Simulation summary

The P_Te-Ag_Cd associate in cadmium telluride (CdTe) was studied in DFT-HSE06 (remark: the host may rearrange around Ag_Cd–P_Te(0); a lower state of Ag_Cd–P_Te(+1) may be missing), where its metastable trap level Et − Ev (+/0) equals 0.13 eV and its metastable trap depth Ec − Et (+/0) equals 1.38 eV.

The Hf_Y-Ge_Y associate in C-type yttrium oxide was studied in DFT-HSE06, where its metastable trap level Et − Ev (2+/+) equals 3.76 eV, its metastable trap depth Ec − Et (2+/+) equals 1.90 eV, its metastable trap level Et − Ev (+/0) equals 2.87 eV and its metastable trap depth Ec − Et (+/0) equals 2.79 eV.

Within DFT-r2SCAN, the Cu_i-Ca_Al associate in α-alumina is found to have a metastable trap level Et − Ev (0/-) of 6.95 eV.

N on O's site next to N on O's site in anatase TiO2 (space group I41/amd) was studied in DFT-HSE06 (remark: N_O–N_O(+8) has rearranged away from the named sites; N_O–N_O(+8) may not be converged; a level of N_O–N_O may be missing), where its metastable trap level Et − Ev (8+/7+) equals 1.23 eV and its metastable trap depth Ec − Et (8+/7+) equals 2.41 eV.